Computed values

RhPdSn4 in P4/mmm
functional: DFT-r2SCAN
N(EF) including spin-orbit coupling: 0.36 per eV per atom

NiRhIr in Imm2
functional: DFT-r2SCAN
N(EF) including spin-orbit coupling: 1.28 per eV per atom
cohesive energy Ec including the spin-orbit interaction: 5.40 eV per atom

Pt3AuZn6 in P21/m
functional: DFT-r2SCAN
N(EF) including spin-orbit coupling: 0.27 per eV per atom

Sr2Pt6SbAs in Pmmn
functional: DFT-r2SCAN
N(EF) including spin-orbit coupling: 0.39 per eV per atom